First-principles data

formula	space group	functional	result
tetragonal MgAg2Cu	I-4m2	EAM (force field)	unit cell volume (8 atoms) 136.3 Å³
monoclinic ZnReS4	P2/m	GGA-PBE	unit cell volume (6 atoms) 105.5 Å³; volume per atom 17.58 Å³
hexagonal TiHf4AlC2	P-6m2	MACE-MPA-0 (machine-learned potential)	unit cell volume 133.8 Å³; number of formula units Z 1
trigonal Y3Zn2Ga	P-3m1	PET-OMat-S (machine-learned potential)	unit cell volume (Z = 1) 137.3 Å³; volume per atom 22.89 Å³
tetragonal Mn2TlAsSe	I4mm	r²SCAN	unit cell volume (Z = 2) 243.7 Å³
orthorhombic La4AsTe3	Cmmm	PET-MAD-S 1.6 (machine-learned potential)	unit cell volume 526.5 Å³; number of atoms in the cell 16; volume per atom 32.90 Å³
tetragonal ZrOTe	P4/nmm	r²SCAN+rVV10	unit cell volume (Z = 2) 119.5 Å³; volume per atom 19.91 Å³
tetragonal WCo2GeSi2	P4mm	PET-OMat-S (machine-learned potential)	unit cell volume (Z = 1) 75.16 Å³; volume per atom 12.53 Å³
orthorhombic FeS2	-	GGA-PBEsol	unit cell volume 78.08 Å³; number of atoms in the cell 6
monoclinic AgInSSe	Cc	DFT-LDA	unit cell volume (Z = 4) 401.1 Å³
monoclinic CoRhZrTe6	Cm	r²SCAN+rVV10	unit cell volume 466.2 Å³; number of atoms in the cell 18; volume per atom 25.90 Å³
tetragonal PaSiSe	P4/nmm	r²SCAN	unit cell volume 129.6 Å³; number of atoms in the cell 6
orthorhombic CoNiBe2	Pmc2_1	r²SCAN	unit cell volume (Z = 2) 72.00 Å³
eta-AuSn4	Ccce	PBE0	unit cell volume 507.8 Å³; number of formula units Z 4
orthorhombic SbSeI	Pnma	GGA-PBEsol	unit cell volume (12 atoms) 370.0 Å³
Pb5Hg2S6Se	Imm2	r²SCAN	unit cell volume 930.7 Å³; number of formula units Z 2